First-principles data

At the MACE-MPA-0 (machine-learned potential) level, Sr3Sn2O7 (space group Cmmm) (remark: doubtful: it relaxed to a cell whose proportions differ from the given one's by over 8%) shows a volume of the conventional unit cell (24 atoms) of 386.0 Å³.

At the r²SCAN level, Sc11Mg9Rh4 (space group Cmmm) shows a volume of the conventional unit cell (48 atoms) of 1015 Å³ and a volume per atom of 21.14 Å³.

At the r²SCAN level, Ba2Ac4CoIn2 (space group Immm) shows a volume of the conventional unit cell (36 atoms) of 1397 Å³.

At the GGA-PBEsol level, InGaAsP (space group P-4m2) shows a volume of the conventional unit cell (8 atoms) of 191.6 Å³.

According to r²SCAN, BaPt2Cd2 (space group I4/mmm) has a volume of the conventional unit cell (Z = 2) of 238.1 Å³.

According to PET-OMAD-S (machine-learned potential), ordered In0.5Ga0.5N (space group P3m1) has a volume of the conventional unit cell (4 atoms) of 53.75 Å³ and a volume per atom of 13.44 Å³.

According to GGA-PBEsol, AgAu5In4Sb4 (space group P-1) has a volume of the conventional unit cell of 328.5 Å³ and a number of formula units Z of 1.

According to PET-MAD-S 1.6 (machine-learned potential), ordered TaW0.5Mo0.5 (space group Fm-3m) has a volume of the conventional unit cell of 269.4 Å³ and a number of atoms in the cell of 16.

At the AM05 level, ordered Nb3Al0.5Ga0.5 (space group Pm-3) shows a volume of the conventional unit cell (8 atoms) of 136.3 Å³ and a volume per atom of 17.03 Å³.

According to r2SCAN+rVV10, Sc3BeBi (space group Pm-3m) has a volume of the conventional unit cell (5 atoms) of 111.1 Å³ and a volume per atom of 22.21 Å³.

At the r²SCAN level, KCuThS3 (space group Cmcm) shows a volume of the conventional unit cell (24 atoms) of 602.2 Å³.

At the HSE level, CaIn2SnO6 (space group R3) shows a volume of the conventional unit cell (hexagonal axes) of 388.9 Å³ and a number of formula units Z of 3.

At the BEEF-vdW level, Mg2Ag3Ga (space group P2/m) shows a volume of the conventional unit cell (12 atoms) of 225.8 Å³ and a volume per atom of 18.82 Å³.

According to r²SCAN, B2TeO5 (space group C2) has a volume of the conventional unit cell of 396.2 Å³ and a number of formula units Z of 4.

According to r2SCAN+rVV10, CaCdZn2Se4 (space group I-4) has a volume of the conventional unit cell of 425.0 Å³ and a number of formula units Z of 2.

According to r2SCAN+D3(BJ), MgLu3O (space group Pmmm) has a volume of the conventional unit cell of 104.5 Å³ and a number of atoms in the cell of 5.